First-principles data

Crystal & Symmetry & Functional & Result \\
\hline
monoclinic Pb3OF4 & C2 & DFT-PBE & unit cell volume (Z = 4) 663.0 Å³ \\
trigonal BaCaCu2Si2 & P-3m1 & DFT-r2SCAN & unit cell volume 134.8 Å³; number of formula units Z 1 \\